{"compound": "(100)-oriented MoV₂Nb₈ surface", "space_group": "C2/m", "system": "22.6 Å thick film", "method": "r2SCAN+SOC", "remark": "doubtful: it includes the strain energy of another functional's geometry", "surface energy [J/m²]": 2.68}
{"compound": "TiGdNaO₄", "space_group": "Pbcm", "method": "r²SCAN", "mean spins with what they induce (Gd) [μB]": 7}
{"compound": "BiSr₄NTe", "space_group": "I4mm", "method": "r2SCAN + spin-orbit coupling", "remark": "The undoped crystal's own electrons and holes change the coefficient by 10 μV/K or more up to 10¹⁸ per cm³ at 900 K, and the second set's often at heavier doping and lower temperature too. Those values hang on the gap, and on giving electrons and holes the same relaxation time. r2SCAN usually makes a gap too narrow. HSE06 gives these bands a gap of 0.94 eV", "undoped Seebeck coefficient with scattering by density of states (600 K) [μV/K]": -377, "undoped Seebeck coefficient with scattering by density of states (900 K) [μV/K]": -303}
{"compound": "(001)-oriented Al₂CuAgS₄ surface", "space_group": "I4̄2m", "system": "terminated by Cu (out of AgCu) over 2 S, from the bulk band edges", "method": "r²SCAN", "surface electron affinity [eV]": 3.24}
{"compound": "monoclinic Ag₂SiS₃(001) on top of half-Heusler HoNiSb(110)", "method": "r2SCAN+rVV10", "work of separation [J/m²]": 1.29, "shortest distance across [Å]": 2.27, "interface dipole [eV]": 0.25}
{"compound": "(101̄0)-oriented Ga₃RuCa₂ surface", "space_group": "P6₃/mmc", "system": "4.7 Å thick film", "method": "HSE", "work function [eV]": 2.54}
{"compound": "HgLiKBr₄", "space_group": "P2₁/m", "method": "r2SCAN+rVV10", "field gradient Vzz (K) [×10²¹ V/m²]": -0.66, "field gradient's asymmetry (K)": 0.21, "quadrupole coupling size (K) [MHz]": 0.963, "highest NQR line (K) [MHz]": 0.485, "field gradient Vzz (Li) [×10²¹ V/m²]": -0.025}
{"compound": "Sn₂Mg₂Sr", "space_group": "P2₁/m", "method": "r²SCAN", "states at the Fermi level per eV per atom of its element (Sr 4d)": 0.084, "states at the Fermi level per eV per atom of its element (Sn 5s)": 0.017, "states at the Fermi level per eV per atom of its element (Sn 5p)": 0.24}